{"compound": "amorphous B₁₀C₄₅H₄₅ (2.194 g/cc)", "method": "r2SCAN+rVV10", "remark": "a learned potential made the glass; the glass is under strong stress; this method failed its lab check; its conductivities tend to be low", "thermal conductivity at 100 K from Allen-Feldman theory [W m⁻¹ K⁻¹]": 0.410, "thermal conductivity at 150 K from Allen-Feldman theory [W m⁻¹ K⁻¹]": 0.701, "thermal conductivity at 200 K from Allen-Feldman theory [W m⁻¹ K⁻¹]": 0.957, "thermal conductivity at 250 K from Allen-Feldman theory [W m⁻¹ K⁻¹]": 1.17, "thermal conductivity at 400 K from Allen-Feldman theory [W m⁻¹ K⁻¹]": 1.63, "thermal conductivity at 500 K from Allen-Feldman theory [W m⁻¹ K⁻¹]": 1.82}